- TmMn$_{12}$ (I$\bar{4}$m2), Ge as a dilute alloying solute: DFT (r2SCAN) (remark: it replaces Mn) enthalpy of dissolution per solute atom at saturation 1.19 eV, misfit volume ΔV -1.4 Å³ per solute atom
- ferroelectric LiNbO$_3$, interstitial Ti (Ti$_{\mathrm{i}}$), in the growth that favours it most: r²SCAN with HSE06 band edges defect formation energy ΔH$_D$,q (q = +4, E$_F$ = E$_V$) -14.01 eV, defect formation energy ΔH$_D$,q (q = +2, E$_F$ = E$_V$) -6.06 eV
- trigonal BaSi2 (P-3m1), +1.5% biaxial strain in the (11-20) plane, other dimensions held: DFT (r2SCAN) average nearest-neighbour interatomic distance 2.751 angstrom, d$_{min}$(Ba–first shell) 3.336 angstrom, largest Ba–ligand distance in the first coordination shell 3.357 angstrom
- ZrNb$_3$ (Cmcm): DFT (r2SCAN) Drude plasma frequency 5.33 eV, r.m.s. Fermi speed 4.03 ×10⁵ m/s, ρ$_0$ × λ 7.72 ×10⁻¹⁶ Ω m², ω$_p$,min 5.15 eV, largest principal value of ω$_p$ 5.56 eV, best-axis ρλ 7.05 ×10⁻¹⁶ Ω m²
- VPd2Au (Cmcm): hybrid DFT (HSE06) (remark: not the ground state) density of states within about 0.2 eV of the Fermi energy 0.386 states/eV per atom, spin polarisation of the electronic states near the Fermi level 44.72 %, highest spin magnetic moment among all atomic sites 2.376 μ_B
- (113)-oriented Ta$_3$Nb$_2$B$_6$ surface (Amm2): DFT (r2SCAN) E$_{surf}$ 2.96 J/m2
- RbKLa$_2$S$_4$ (Pnma): r²SCAN+rVV10 total magnetic moment per atom 0.00 μ_B/atom
- Ba2ZnAs2 (Ibam), electrons: r²SCAN + spin-orbit coupling (remark: The undoped crystal's own electrons and holes change the coefficient by 10 μV/K or more up to 10¹⁹ per cm³ at 900 K, and the second set's often at heavier doping and lower temperature too. Those values hang on the gap, and on giving electrons and holes the same relaxation time. r2SCAN usually makes a gap too narrow. HSE06 gives these bands a gap of 1.11 eV) thermoelectric power (TEP) at 300 K with doping of 1e+18 per cubic centimetre -431 μV/K, thermoelectric power (TEP) at 300 K with doping of 1e+19 per cubic centimetre -240 μV/K, thermoelectric power (TEP) at 300 K with doping of 1e+20 per cubic centimetre -103 μV/K, thermoelectric power (TEP) at 300 K with doping of 1e+21 per cubic centimetre -58 μV/K